Computed values

[BEEF-vdW] cubic barium titanate: bulk elastic modulus = 158 GPa; vs lab value: bulk modulus 200 GPa (cubic perovskite)
[r²SCAN+rVV10] monoclinic bismuth indium selenide Bi3InSe6 (P21/m): bulk elastic modulus = 30 GPa
[r²SCAN] cubic gold diantimonide (Pa-3): bulk elastic modulus = 81 GPa
[r²SCAN] Ni5GeP2 (Immm): bulk elastic modulus = 179 GPa
[r²SCAN] tetragonal HfTiIr2Cu2Ga2 (P-4m2): bulk elastic modulus = 190 GPa
[r²SCAN] orthorhombic vanadium tungsten oxide V2W2O11 (Amm2): bulk elastic modulus = 41 GPa
[SevenNet-0 (machine-learned potential)] tetragonal strontium nickel phosphide SrNi2P2 (I4/mmm): bulk elastic modulus = 68 GPa
[r²SCAN+rVV10] Li2IrSb (F-43m): bulk elastic modulus = 110 GPa
[r²SCAN] tetragonal intermetallic Hf8Pd3Cu (P4/mmm): bulk elastic modulus = 139 GPa
[revPBE+D3, under hydrostatic pressure] bismuthinite (bismuth sulfide) (Pnma): bulk elastic modulus = 47 GPa; vs lab value: bulk modulus 36.6 GPa
[MACE-MPA-0 (machine-learned potential)] tetragonal uranium palladium carbide U2PdC2 (I4/mmm): bulk elastic modulus = 154 GPa
[PET-MAD-S 1.6 (machine-learned potential)] BaCu2SnS3Se (P1): bulk elastic modulus = 38 GPa